Computed values

r2SCAN predicts that Ga3PtNi4 (#51) has an absorptive part of the interband relative permittivity at 3 eV of 9.1 and an absorptive part of the interband relative permittivity at 5 eV of 9.3.
r2SCAN gives AlB2-type MnB2 an absorptive part of the interband relative permittivity at 0.5 eV of 64, an absorptive part of the interband relative permittivity at 0.75 eV of 48, an absorptive part of the interband relative permittivity at 1 eV of 36, an absorptive part of the interband relative permittivity at 1.25 eV of 29, an absorptive part of the interband relative permittivity at 1.5 eV of 24 and an absorptive part of the interband relative permittivity at 2 eV of 16.
r2SCAN predicts that BiAg5Y6 (#71) has an absorptive part of the interband relative permittivity at 3 eV of 9.6 and an absorptive part of the interband relative permittivity at 5 eV of 5.1.
r2SCAN gives Ca2IrPd3As4 (P-4m2) an absorptive part of the interband relative permittivity at 0.5 eV of 71, an absorptive part of the interband relative permittivity at 0.75 eV of 50, an absorptive part of the interband relative permittivity at 1 eV of 36, an absorptive part of the interband relative permittivity at 1.25 eV of 25, an absorptive part of the interband relative permittivity at 1.5 eV of 20 and an absorptive part of the interband relative permittivity at 2 eV of 11.
r2SCAN gives YAl2Si2 (P-3m1) an absorptive part of the interband relative permittivity at 3 eV of 18 and an absorptive part of the interband relative permittivity at 5 eV of 12.
r2SCAN gives Ga2InPt (#63) an absorptive part of the interband relative permittivity at 3 eV of 18 and an absorptive part of the interband relative permittivity at 5 eV of 7.2.
r2SCAN gives FeRuRh2 (I4/mmm) an absorptive part of the interband relative permittivity at 0.5 eV of 139, an absorptive part of the interband relative permittivity at 0.75 eV of 102, an absorptive part of the interband relative permittivity at 1 eV of 90, an absorptive part of the interband relative permittivity at 1.25 eV of 82, an absorptive part of the interband relative permittivity at 1.5 eV of 72 and an absorptive part of the interband relative permittivity at 2 eV of 48.
r2SCAN gives Fe6Ga2C (P4/mmm) an absorptive part of the interband relative permittivity at 3 eV of 16 and an absorptive part of the interband relative permittivity at 5 eV of 9.6.
r2SCAN predicts that SnCuP2 (#122) has an absorptive part of the interband relative permittivity at 3 eV of 7.9 and an absorptive part of the interband relative permittivity at 5 eV of 12.
r2SCAN predicts that Al16Co3Y4 (#123) has an absorptive part of the interband relative permittivity at 3 eV of 18 and an absorptive part of the interband relative permittivity at 5 eV of 9.8.
r2SCAN predicts that PdPt6Sn (P4/mmm) has an absorptive part of the interband relative permittivity at 0.5 eV of 118, an absorptive part of the interband relative permittivity at 0.75 eV of 72, an absorptive part of the interband relative permittivity at 1 eV of 40, an absorptive part of the interband relative permittivity at 1.25 eV of 30, an absorptive part of the interband relative permittivity at 1.5 eV of 22 and an absorptive part of the interband relative permittivity at 2 eV of 24.
r2SCAN predicts that BaInSi (Imma) has an absorptive part of the interband relative permittivity at 0.5 eV of 32, an absorptive part of the interband relative permittivity at 0.75 eV of 25, an absorptive part of the interband relative permittivity at 1 eV of 21, an absorptive part of the interband relative permittivity at 1.25 eV of 17, an absorptive part of the interband relative permittivity at 1.5 eV of 14 and an absorptive part of the interband relative permittivity at 2 eV of 10.
r2SCAN predicts that NiMoGe (#62) has an absorptive part of the interband relative permittivity at 3 eV of 17 and an absorptive part of the interband relative permittivity at 5 eV of 11.
r2SCAN predicts that Au4AgSr (#216) has an absorptive part of the interband relative permittivity at 0.5 eV of 51, an absorptive part of the interband relative permittivity at 0.75 eV of 28, an absorptive part of the interband relative permittivity at 1 eV of 31, an absorptive part of the interband relative permittivity at 1.25 eV of 38, an absorptive part of the interband relative permittivity at 1.5 eV of 29 and an absorptive part of the interband relative permittivity at 2 eV of 10.
r2SCAN predicts that Ca2Ir2GeSi (P4mm) has an absorptive part of the interband relative permittivity at 0.5 eV of 10, an absorptive part of the interband relative permittivity at 0.75 eV of 3.1, an absorptive part of the interband relative permittivity at 1 eV of 7.1, an absorptive part of the interband relative permittivity at 1.25 eV of 18, an absorptive part of the interband relative permittivity at 1.5 eV of 21 and an absorptive part of the interband relative permittivity at 2 eV of 15.
r2SCAN predicts that AuCa3Sr (#221) has an absorptive part of the interband relative permittivity at 0.5 eV of 33, an absorptive part of the interband relative permittivity at 0.75 eV of 30, an absorptive part of the interband relative permittivity at 1 eV of 22, an absorptive part of the interband relative permittivity at 1.25 eV of 26, an absorptive part of the interband relative permittivity at 1.5 eV of 17 and an absorptive part of the interband relative permittivity at 2 eV of 7.2.
r2SCAN gives Al16Ni7Ti6 (#225) an absorptive part of the interband relative permittivity at 3 eV of 13 and an absorptive part of the interband relative permittivity at 5 eV of 11.
r2SCAN predicts that Cu2Pd2Sb (#166) has an absorptive part of the interband relative permittivity at 0.5 eV of 35, an absorptive part of the interband relative permittivity at 0.75 eV of 27, an absorptive part of the interband relative permittivity at 1 eV of 16, an absorptive part of the interband relative permittivity at 1.25 eV of 12, an absorptive part of the interband relative permittivity at 1.5 eV of 9.4 and an absorptive part of the interband relative permittivity at 2 eV of 7.3.
r2SCAN gives NbTiB2 (#38) an absorptive part of the interband relative permittivity at 3 eV of 16 and an absorptive part of the interband relative permittivity at 5 eV of 11.
r2SCAN gives Al2AgLa (#166) an absorptive part of the interband relative permittivity at 3 eV of 13 and an absorptive part of the interband relative permittivity at 5 eV of 7.6.
r2SCAN gives Al4Ag3Ba2Ge (#115) an absorptive part of the interband relative permittivity at 3 eV of 11 and an absorptive part of the interband relative permittivity at 5 eV of 5.2.
r2SCAN gives Ga11Ca3 (#71) an absorptive part of the interband relative permittivity at 3 eV of 18 and an absorptive part of the interband relative permittivity at 5 eV of 5.1.
r2SCAN predicts that Ba3Al2Sn2 (Immm) has an absorptive part of the interband relative permittivity at 3 eV of 12 and an absorptive part of the interband relative permittivity at 5 eV of 5.1.
r2SCAN gives Mn2Ru (Cmcm) an absorptive part of the interband relative permittivity at 0.5 eV of 66, an absorptive part of the interband relative permittivity at 0.75 eV of 47, an absorptive part of the interband relative permittivity at 1 eV of 44, an absorptive part of the interband relative permittivity at 1.25 eV of 40, an absorptive part of the interband relative permittivity at 1.5 eV of 34 and an absorptive part of the interband relative permittivity at 2 eV of 30.
r2SCAN gives Mg3Pd2Cu (Cmmm) an absorptive part of the interband relative permittivity at 3 eV of 7.1 and an absorptive part of the interband relative permittivity at 5 eV of 3.4.
r2SCAN predicts that PtLa2Ge2 (#12) has an absorptive part of the interband relative permittivity at 0.5 eV of 42, an absorptive part of the interband relative permittivity at 0.75 eV of 31, an absorptive part of the interband relative permittivity at 1 eV of 20, an absorptive part of the interband relative permittivity at 1.25 eV of 16, an absorptive part of the interband relative permittivity at 1.5 eV of 17 and an absorptive part of the interband relative permittivity at 2 eV of 16.
r2SCAN+rVV10 predicts that AuSb2 (#58) has an absorptive part of the interband relative permittivity at 3 eV of 14 and an absorptive part of the interband relative permittivity at 5 eV of 5.2.
r2SCAN gives Al3Cu (#86) an absorptive part of the interband relative permittivity at 0.5 eV of 179, an absorptive part of the interband relative permittivity at 0.75 eV of 98, an absorptive part of the interband relative permittivity at 1 eV of 75, an absorptive part of the interband relative permittivity at 1.25 eV of 63, an absorptive part of the interband relative permittivity at 1.5 eV of 54 and an absorptive part of the interband relative permittivity at 2 eV of 37.
r2SCAN gives Cu2NiP (#160) an absorptive part of the interband relative permittivity at 3 eV of 9.4 and an absorptive part of the interband relative permittivity at 5 eV of 7.4.
r2SCAN predicts that RuMoY (#74) has an absorptive part of the interband relative permittivity at 3 eV of 16 and an absorptive part of the interband relative permittivity at 5 eV of 8.7.
r2SCAN predicts that Ga2Co2SrB (#123) has an absorptive part of the interband relative permittivity at 3 eV of 13 and an absorptive part of the interband relative permittivity at 5 eV of 7.5.
r2SCAN gives ZnRhRuGe (#216) an absorptive part of the interband relative permittivity at 3 eV of 10 and an absorptive part of the interband relative permittivity at 5 eV of 6.8.